## ZnAlInO₄ (Imma)
r2SCAN+D4 results
CBM effective mass: 0.28 mₑ